Calculated properties

| compound | space group | theory | remark | result |
|---|---|---|---|---|
| Bi3RuFe2O9 | P-3m1 | PBEsol | another spin order may be lower | net magnetic moment 7.27 μB per formula unit |
| monoclinic Ca$_3$YSc$_8$O$_{16}$ | Pm, monoclinic | r2SCAN | - | magnetic moment per formula unit 0.00 μB |
| monoclinic RbLiSiP$_2$ | P2$_1$/c, monoclinic | r²SCAN+rVV10 | - | net magnetic moment 0.00 μB/formula unit |
| B-Ho$_2$O$_3$ | - | PBE | 4f moments left out | magnetic moment per formula unit 0.00 μB |
| hexagonal WO$_3$ | P6cc, hexagonal | r2SCAN | - | net moment 0.00 μB/formula unit |
| rhombohedral BiCuS$_2$ | R-3m, rhombohedral | HSE06 | - | net magnetic moment per formula unit 0.00 μB |
| rhombohedral ErLu$_2$Fe$_9$ | R-3m, rhombohedral | r2SCAN | 4f moments left out | magnetic moment 19.48 μB per formula unit |
| Ti4TaCo | Cmmm | r2SCAN | - | net moment per formula unit 1.25 μB |
| cubic Mg$_2$B | Fm-3m, cubic | r2SCAN | - | total spin moment 0.00 μB per formula unit |
| K4Sr4BiV3O16 | P1 | r²SCAN+U | - | total spin moment per formula unit 0.00 μB |
| monoclinic Ca$_2$Fe$_2$O$_5$ | Cc, monoclinic | PBE+U | - | net magnetic moment 0.00 μB/formula unit |
| orthorhombic CaZr$_2$O$_5$ | Cmcm, orthorhombic | HSE06 | - | magnetic moment 0.00 μB/formula unit |
| tetragonal ZnV$_2$O$_6$ | I4/mmm, tetragonal | PBE | - | total spin moment per formula unit 0.00 μB |
| orthorhombic NbCoCu | Imma, orthorhombic | PBEsol | - | net moment per formula unit 0.26 μB |
| hexagonal AgCuNi$_2$O$_4$ | P-6m2, hexagonal | SCAN+rVV10 | another spin order may be lower | net magnetic moment per formula unit 2.0 μB |
| Heusler Ni2MnSn | Fm-3m | LDA | - | net magnetic moment 3.8 μB per formula unit |